Within r²SCAN+rVV10, RbLi2I2Br (Imm2, No. 44) is found to have a conventional cell volume of 417.5 Å³, a number of formula units Z of 2 and a volume per atom of 34.79 Å³.

BaNi2As2 (P-3m1, No. 164) was studied in AM05, where its unit cell volume (Z = 1) equals 99.93 Å³.

Within r²SCAN, Ba3RuPd4Au4 (P2, No. 3) is found to have a volume of the unit cell of 513.8 Å³, a number of atoms in the cell of 24 and a volume per atom of 21.41 Å³.

BTe (R-3m, No. 166) was studied in r²SCAN+D3(BJ), where its unit cell volume (hexagonal axes, Z = 6) equals 247.8 Å³.

Within r²SCAN, PbGa2Te4 (Cccm) is found to have a volume of the conventional unit cell of 916.3 Å³ and a number of formula units Z of 4.

calcium iridate (P6322, No. 182) was studied in mBEEF, where its cell volume equals 137.8 Å³ and its number of formula units Z equals 2.

Within MACE-MPA-0 (machine-learned potential), Sc5InN6 (P2/m, No. 10) is found to have a unit-cell volume of 140.3 Å³, a number of formula units Z of 1 and a volume per atom of 11.69 Å³.

V3Pt (Pm-3m) was studied in LDA, where its volume of the unit cell equals 53.08 Å³ and its number of formula units Z equals 1.

WCo5 (Cmmm, No. 65) was studied in PBEsol, where its unit cell volume (12 atoms) equals 131.3 Å³ and its volume per atom equals 10.94 Å³.

α-carbon monoxide (P213, No. 198) was studied in r²SCAN+D4, where its unit cell volume (8 atoms) equals 161.3 Å³.

Within r²SCAN, La2IrPd3Ga4 (P-4m2, No. 115) is found to have a unit cell volume of 193.4 Å³, a number of atoms in the cell of 10 and a volume per atom of 19.34 Å³.

HgGaO2 (P63/mmc, No. 194) was studied in PET-MAD-S 1.6 (machine-learned potential), where its conventional cell volume (8 atoms) equals 103.8 Å³.